At the PBEsol level, tetragonal Al2RhMo (space group P4/mmm) shows a volume of the unit cell of 56.08 Å³ and a number of formula units Z of 1.